Computed values

Compound	Symmetry	Theory	Result
Sn6Pd5Au	P-3m1	LDA	unit cell volume (12 atoms) 236.1 Å³
Al2GaIn5N6Sb2	Pm	PBEsol	volume of the unit cell 269.4 Å³; number of atoms in the cell 16
HgCd2SSe2	P3m1	r2SCAN+SOC	unit cell volume 166.6 Å³; number of formula units Z 1
IrAl2	P4/mmm	PET-OMAD-S (machine-learned potential)	cell volume 50.59 Å³; number of formula units Z 1; volume per atom 16.86 Å³
Mo3V2Ta2	C2/m	r2SCAN	unit cell volume 218.0 Å³; number of formula units Z 2; volume per atom 15.57 Å³
TaSnTiS6	P3m1	rVV10	cell volume V (Z = 1) 189.5 Å³
BiTe	Fm-3m	LAK	conventional cell volume (8 atoms) 291.3 Å³; volume per atom 36.41 Å³
Ga3PAs2	Imm2	PET-OMAD-S (machine-learned potential)	cell volume (12 atoms) 261.4 Å³
MgZn3Sn2Ge2N8	P1	PBE	unit cell volume 206.7 Å³; number of formula units Z 1
BiMgF6	R-3	r2SCAN	unit cell volume (hexagonal axes) 341.8 Å³; number of atoms in the cell 24
In4PAs2Sb	I-4	PET-OMAD-S (machine-learned potential)	unit cell volume 463.4 Å³; number of formula units Z 2
SbInSeTe2	R3m	PBE+D3(BJ)	conventional cell volume (hexagonal axes) 435.4 Å³; number of atoms in the cell 15
Ga2MgGeN4	I-42m	r2SCAN	unit cell volume (Z = 2) 184.5 Å³
CaAl4O7	C2/c	r2SCAN+D4	cell volume V 591.4 Å³; number of atoms in the cell 48; volume per atom 12.32 Å³
Li2GeO3	Cmc2_1	PBE0	volume of the conventional unit cell (24 atoms) 254.9 Å³
YTc3Si	P4/nmm	r2SCAN+rVV10	unit cell volume (Z = 2) 170.9 Å³
TaNb2C3	Immm	r2SCAN	unit cell volume 134.5 Å³; number of atoms in the cell 12; volume per atom 11.21 Å³
beta-YF3	-	vdW-DF-cx	conventional cell volume 191.0 Å³; number of formula units Z 4
GaBa4O	Pmn2_1	r2SCAN	conventional cell volume (12 atoms) 486.7 Å³; volume per atom 40.56 Å³
Al4RuOs	C2/m	PET-OMAD-S (machine-learned potential)	cell volume V 164.7 Å³; number of atoms in the cell 12
AuMn5S8	F-43m	r2SCAN	conventional cell volume (56 atoms) 1049 Å³
Au2K4O	I4/mmm	r2SCAN	cell volume V 446.6 Å³; number of formula units Z 2; volume per atom 31.90 Å³
PdBaSb2	Cmcm	HSE06	unit cell volume 449.2 Å³; number of atoms in the cell 16; volume per atom 28.08 Å³
AlIn7N8	Cm	r2SCAN	unit cell volume 475.2 Å³; number of formula units Z 2